Computed values

r²SCAN+rVV10 gives BaHfTi₂O₇ (space group #74) a unit cell volume (Z = 4) of 537.4 Å³ and a volume per atom of 12.21 Å³.
PET-OMAD-S+D3(BJ) (machine-learned potential) predicts that InGa₂PAs₂ (space group #44) has a unit-cell volume (Z = 2) of 274.2 Å³.
PET-MAD-S 1.6 (machine-learned potential) predicts that ScIn₂GaN₄ (space group #156) has a unit cell volume of 114.1 Å³ and a number of formula units Z of 1.
DFT (PBEsol) predicts that RhAu (space group #70) has a volume of the conventional unit cell of 244.2 Å³ and a number of formula units Z of 8.
r²SCAN+U predicts that Li2Mn3RhO8 (space group C2/m) has a unit cell volume (Z = 2) of 285.6 Å³.
rigid-ion Morse (force field) gives tetragonal CaTiO3 (space group I4/mcm) a conventional cell volume of 225.7 Å³, a number of formula units Z of 4 and a volume per atom of 11.28 Å³.
r²SCAN+rVV10 predicts that NaIrS2 (space group P-3m1) has a volume of the unit cell of 70.84 Å³ and a number of atoms in the cell of 4.
r2SCAN meta-GGA predicts that Ta₂N₃ (space group #167) has a volume of the conventional unit cell (hexagonal axes) of 345.0 Å³ and a number of atoms in the cell of 30.
r2SCAN meta-GGA gives YbNbN₂ (space group #166) a unit-cell volume (hexagonal axes) of 142.2 Å³, a number of atoms in the cell of 12 and a volume per atom of 11.85 Å³.
rigid-ion Morse (force field) gives SnTiO₄ (space group #164) a unit-cell volume of 624.2 Å³ and a number of atoms in the cell of 24.
AM05 predicts that α-VIr (space group Cmmm) has a cell volume V (8 atoms) of 106.6 Å³ and a volume per atom of 13.32 Å³.
DFT (PBEsol) predicts that W₂MoN₃ (space group #38) has a cell volume V of 120.4 Å³ and a number of formula units Z of 2.
DFT-LDA predicts that NaAg₃TiS₄ (space group #215) has a conventional cell volume of 199.7 Å³ and a number of atoms in the cell of 9.
r2SCAN meta-GGA gives Ru₃GaGe₂ (space group #164) a cell volume of 81.12 Å³ and a number of formula units Z of 1.
SG4 gives In₃Al₂P₃Sb₂ (space group #8) a conventional cell volume of 532.2 Å³ and a number of formula units Z of 2.
vdW-DF3-opt2 gives RbRhAs (space group P4/nmm) a volume of the conventional unit cell (Z = 2) of 176.8 Å³.